First-principles data

[r2SCAN] LiNiH3 (Pm-3m): electron-phonon coupling parameter λep = 0.27, relative contribution of the three lowest phonon branches to λ = 12 %, SC transition temperature (Tc) = 0.00 K, anisotropic superconducting transition temperature = 0.00 K, phonon-enhanced Sommerfeld coefficient = 2.1 mJ/(K² mol of formula units), sum of the spin-up and spin-down DOS at the Fermi energy = 0.14 per eV per atom
[r²SCAN+U] brownmillerite-type Ca2Cr2O5: minimum Cr–O interatomic distance = 1.87 angstrom, minimum Ca–O interatomic distance = 2.37 angstrom
[r2SCAN] CaFe2ScN3 (R3m): net spin moment = 0.00 μB per atom
[r2SCAN] Fe2P-type Pt2Ge (P-62m): shear modulus G = 33.1 GPa, Young's modulus E = 93.8 GPa, Poisson coefficient = 0.42, mass density = 16.6 g/cc, hydrostatic bulk modulus = 191 GPa, universal elastic anisotropy index = 2.7
[r²SCAN+rVV10] Rb4Tb3BiS8 (R-3m) (remark: 4f levels left out): E_hull = 1 meV atom⁻¹, mass density = 4.85 g/cc, SOC-corrected formation energy = -1.847 eV per atom
[r2SCAN] Na6BeO4 (P63mc): me* (DOS) = 0.49 m0, Nc at 300 K = 8.7e+18 per cm³, E_CB2 − E_CB1 = 2.91 eV, hole effective mass = 19 m0, mdh* = 37 m0, VB effective density of states at 300 K = 5.7e+21 per cm³
[r2SCAN] Sr2CrN3 (P-1), T/K = 600: κL,a = 1.7 W/(m K), b-direction phonon thermal conductivity kph = 2.3 W/(m K), phonon thermal conductivity parallel to c = 2.5 W/(m K)
[HSE06] LiMnBr4 (P2/m): theoretical minimum direct band gap = 0.53 eV
[r2SCAN] Sc10RuAl3 (P63/mmc): net spin moment = 0.00 μB per atom
[r²SCAN+rVV10] CH7N3O4S (P21/c): main component Vzz of the EFG tensor at C = 2.89 ×10²¹ V/m², quadrupole asymmetry parameter for carbon = 0.01, main component Vzz of the EFG tensor at S = 4.89 ×10²¹ V/m², quadrupole asymmetry parameter for sulfur = 0.41, size of the S NMR quadrupolar coupling CQ = 8.21 MHz, highest NQR transition frequency for S = 4.22 MHz
[r2SCAN] AgAu4Zn10 (R-3m): spectral position of the reflectivity minimum = 420 nm, dip reflectance = 59 %
[PET-OMat-S (machine-learned potential)] Zr2FeAu (Pmc21): minimum optical phonon frequency ω_min at the Γ point (imaginary modes negative) = 77.36 cm-1
[r2SCAN] In2Ga2PSbAsN (Pm): cell volume per atom = 22.7 A^3/atom
[r²SCAN+rVV10] K2Np2TiS6 (C2/m): Np magnetic moment = 3.44 μ_B, Ti magnetic moment = 0.47 μ_B
[r2SCAN] Ca5MgAu6 (Immm): bare conduction-electron plasma energy Ep = 5.06 eV, lowest unscreened intraband plasma energy over electric-field directions = 4.38 eV, lowest volume plasmon energy Ep = 11.07 eV, quasi-static Q_LSPR (−ε1/ε2) at 633 nm = 1.1, solar absorptance αs (opaque) = 28 %, visible light transmission (VLT) through a 10 nm film = 46 %
[r2SCAN] Ca3Pa2ZrN6 (C2/m): orbital-resolved DOS at EF for Ca 3d (eV⁻¹ per Ca atom) = 0.36, orbital-resolved DOS at EF for Pa 6d (eV⁻¹ per Pa atom) = 0.29, orbital-resolved DOS at EF for Pa 5f (eV⁻¹ per Pa atom) = 1.37, orbital-resolved DOS at EF for Zr 4d (eV⁻¹ per Zr atom) = 1.07, orbital-resolved DOS at EF for N 2p (eV⁻¹ per N atom) = 0.053